Simulation summary

| formula | symmetry | functional | result |
|---|---|---|---|
| Ti2IrPtNi2Al2 | P-4m2 | HSE06 | unit cell volume (Z = 1) 109.1 Å³ |
| Y3ScPt4Ag4 | Cm | r2SCAN | cell volume V (24 atoms) 475.6 Å³ |
| CuPaSe3 | Cmcm | r2SCAN | cell volume 463.4 Å³; number of formula units Z 4 |
| Ni | I4/mmm | EAM (force field) | conventional cell volume 21.81 Å³; number of atoms in the cell 2 |
| Li2Pt3B | P4332 | r2SCAN0 | unit cell volume (24 atoms) 308.2 Å³; volume per atom 12.84 Å³ |
| Ta2NbWO6 | R3 | HSE06 | unit-cell volume (hexagonal axes) 334.6 Å³; number of atoms in the cell 30 |
| RbY2SbS5 | P21/c | r2SCAN | unit cell volume (36 atoms) 972.4 Å³ |
| Sn5MgO6 | P4mm | PET-MAD-S 1.6+D3(BJ) (machine-learned potential) | unit cell volume 212.1 Å³; number of formula units Z 1 |
| antifluorite Li2Se | - | r2SCAN0 | conventional cell volume 212.6 Å³; number of atoms in the cell 12 |
| SiO2 | C2/m | PET-OMat-S (machine-learned potential) | unit cell volume 222.9 Å³; number of atoms in the cell 24 |
| ScGaAl4N6 | Cm | PET-OMat-S (machine-learned potential) | unit cell volume (24 atoms) 273.4 Å³; volume per atom 11.39 Å³ |
| LaTi2PtAl5 | I4mm | r2SCAN | cell volume V 330.7 Å³; number of atoms in the cell 18 |
| IrO2 | P4_2/mnm | revTPSS | volume of the conventional unit cell (6 atoms) 64.89 Å³ |
| TlGaTeSe | Amm2 | MACE-MPA-0 (machine-learned potential) | cell volume 980.1 Å³; number of formula units Z 8 |
| monoclinic wolframite ScNbO4 | - | HSE06 | unit cell volume 138.7 Å³; number of formula units Z 2; volume per atom 11.56 Å³ |
| KFeS2 | C2 | r2SCAN | cell volume V 841.0 Å³; number of formula units Z 8; volume per atom 26.28 Å³ |
| Ba2Ga3Ge | P6/mmm | WC | unit cell volume 331.4 Å³; number of atoms in the cell 12; volume per atom 27.62 Å³ |
| ZnCd3O4 | Pm-3m | PBEsol | unit cell volume 97.86 Å³; number of formula units Z 1 |
| HfZr3O8 | P-1 | r2SCAN | volume of the conventional unit cell 281.3 Å³; number of atoms in the cell 24; volume per atom 11.72 Å³ |
| WMoSSe2Te | P3m1 | rev-vdW-DF2 | unit cell volume (12 atoms) 251.8 Å³ |
| Cs2K3NiAs2 | P6_3/mmc | r2SCAN+rVV10 | conventional cell volume (Z = 2) 572.5 Å³ |
| PbScO(AsO4) | C2/c | r2SCAN | volume of the conventional unit cell (32 atoms) 450.9 Å³ |
| MgRuAs | P4/nmm | PBEsol | unit cell volume (Z = 2) 101.3 Å³ |
| Ca2NiIn2 | C2/m | r2SCAN | volume of the unit cell 502.2 Å³; number of atoms in the cell 20 |
| HfZr3Se6 | C2/m | r2SCAN | conventional cell volume (20 atoms) 461.8 Å³; volume per atom 23.09 Å³ |
| MgMnSn | P4/nmm | PBEsol | unit-cell volume (6 atoms) 116.8 Å³ |
| β-MnS | F-43m | BLYP | unit cell volume 173.9 Å³; number of formula units Z 4 |
| zinc-blende AlAs | F-43m | PBEsol | volume of the conventional unit cell 183.7 Å³; number of formula units Z 4 |
| Ag2ZnBr4 | P-42m | PET-OMat-S+D3(BJ) (machine-learned potential) | unit cell volume (7 atoms) 203.8 Å³ |
| MgSn2 | C2/m | r2SCAN | volume of the unit cell (6 atoms) 151.1 Å³; volume per atom 25.18 Å³ |
| BaZn2In2 | P4/nmm | r2SCAN | unit-cell volume (10 atoms) 255.0 Å³ |
| PbMn2O4 | Ama2 | r2SCAN | cell volume V 349.4 Å³; number of formula units Z 4 |